Calculated properties

Task: estimate the r2SCAN result for Nb5Sr2LiO10 [P2_1].
Answer: unit cell volume 461.5 Å³, number of formula units Z 2 and volume per atom 12.82 Å³

Task: estimate the HSEsol result for Zn3LiRbS4 [R3m].
Answer: unit cell volume (hexagonal axes) 547.3 Å³, number of atoms in the cell 27 and volume per atom 20.27 Å³

Task: estimate the MEAM (force field) result for CoFe3Mn3 [R3m] (remark: not the ground state).
Answer: unit cell volume (hexagonal axes, Z = 3) 250.4 Å³

Q: What does r2SCAN give for half-Heusler IrHfAs [F-43m]?
A: The unit cell volume is 226.0 Å³, the number of atoms in the cell is 12 and the volume per atom is 18.83 Å³.

Q: What does HSE06 give for AlVTa [Imma]?
A: The unit cell volume is 183.6 Å³ and the number of atoms in the cell is 12.

Task: estimate the SevenNet-l3i5 (machine-learned potential) result for AlTaHf2C4 [Pmmm].
Answer: unit cell volume 93.08 Å³, number of atoms in the cell 8 and volume per atom 11.64 Å³

Task: estimate the r2SCAN result for V2PbBa2O8 [R-3m].
Answer: unit cell volume (hexagonal axes) 606.1 Å³, number of formula units Z 3 and volume per atom 15.54 Å³

Task: estimate the GAM result for PbMoO4 [P2_13].
Answer: unit cell volume 437.2 Å³ and number of atoms in the cell 24

Task: estimate the Stillinger-Weber (force field) result for Hg3Cd2SeTe4 [Imm2].
Answer: unit cell volume 652.6 Å³ and number of formula units Z 2

Task: estimate the PET-OMATPES (a learned potential that was trained on r2SCAN), at its own relaxed structure and not DFT's result for α-Pt2Si.
Answer: unit cell volume (Z = 2) 93.48 Å³

Task: estimate the PET-OMat-S+D3(BJ) (machine-learned potential) result for MgLiCl2Br [P2_1/m].
Answer: unit cell volume 213.7 Å³ and number of atoms in the cell 10

Task: estimate the PET-OMat-S (machine-learned potential) result for Mo5Zr [Cmmm].
Answer: unit cell volume 199.2 Å³ and number of formula units Z 2

Q: What does SevenNet-l3i5 (machine-learned potential) give for cubic SrTiO3 [Pm-3m]?
A: The unit cell volume (Z = 1) is 61.34 Å³.

Task: estimate the PBEsol result for Mn5Ga2 [I4/mmm].
Answer: unit cell volume (14 atoms) 161.3 Å³

Task: estimate the PBEsol result for L12 AlPt3.
Answer: unit cell volume 58.03 Å³ and number of atoms in the cell 4

Q: What does r2SCAN give for RuYSr2O6 [Fm-3m]?
A: The unit cell volume is 556.0 Å³, the number of formula units Z is 4 and the volume per atom is 13.90 Å³.

Task: estimate the r2SCAN+rVV10 result for Zr2TaS5Te [Cm].
Answer: unit cell volume 420.9 Å³ and number of formula units Z 2

Q: What does r2SCANh give for Bi6LuLa17O36 [P1]?
A: The unit cell volume (60 atoms) is 1071 Å³.

Task: estimate the SCAN result for rutile TiO2.
Answer: unit cell volume (6 atoms) 62.35 Å³ and volume per atom 10.39 Å³

Task: estimate the PET-OMat-S (machine-learned potential) result for MoMn2 [I4/mmm].
Answer: unit cell volume 77.68 Å³, number of atoms in the cell 6 and volume per atom 12.95 Å³

Task: estimate the SevenNet-l3i5 (machine-learned potential) result for Sn3CuAu2 [P-3m1].
Answer: unit cell volume 267.4 Å³ and number of atoms in the cell 12

Q: What does PBEsol give for RuTiHfN3 [P3m1]?
A: The unit cell volume is 60.34 Å³ and the number of atoms in the cell is 6.

Q: What does PBEsol give for ZnIr4Ca2Si3 [P-4m2]?
A: The unit cell volume (Z = 1) is 166.7 Å³.

Q: What does r2SCAN+U+rVV10 give for FeGeF7 [P2_1/m]?
A: The unit cell volume (18 atoms) is 233.3 Å³ and the volume per atom is 12.96 Å³.

Q: What does r2SCAN+rVV10 give for Ca2Ni3O8 [C2/m]?
A: The unit cell volume is 284.7 Å³, the number of atoms in the cell is 26 and the volume per atom is 10.95 Å³.

Task: estimate the PBEsol result for Pt3Ti4 [P4/mmm].
Answer: unit cell volume 115.3 Å³ and number of formula units Z 1

Q: What does rev-vdW-DF2 give for H3Cl3O2 [Cm]?
A: The unit cell volume (16 atoms) is 274.9 Å³.

Task: estimate the r2SCAN+rVV10 result for LuBiSe3 [R3m].
Answer: unit cell volume (hexagonal axes, 15 atoms) 415.2 Å³

Q: What does r2SCAN give for In2NAs [P-4m2]?
A: The unit cell volume (Z = 1) is 85.24 Å³ and the volume per atom is 21.31 Å³.

Q: What does r2SCAN give for Zr2SrBaO6 [I4mm]?
A: The unit cell volume is 291.8 Å³, the number of formula units Z is 2 and the volume per atom is 14.59 Å³.

Q: What does r2SCAN give for BaMg2Ag4Zn [R-3m]?
A: The unit cell volume (hexagonal axes) is 544.3 Å³ and the number of atoms in the cell is 24.

Task: estimate the r2SCAN+rVV10 result for TlCaPuBr6 [P-31c].
Answer: unit cell volume (Z = 2) 657.4 Å³